Computed values

CaIr₂Al₂ in P4/mbm was studied in r2SCAN meta-GGA, where its occupation n_5d per Ir atom equals 8.3, its centroid of the occupied Ir 5d PDOS (E_F = 0) equals -2.97 eV, its occupation n_3p per Al atom equals 2.3 and its centroid of the occupied Al 3p PDOS (E_F = 0) equals -4.03 eV.
Within r2SCAN meta-GGA, Y₂Ti₄Ga₃N₃ in C2/c is found to have an occupation n_4p per Ga atom of 2.4, a centroid of the occupied Ga 4p PDOS (E_F = 0) of -3.04 eV, an occupation n_2p per N atom of 4.1 and a centroid of the occupied N 2p PDOS (E_F = 0) of -5.09 eV.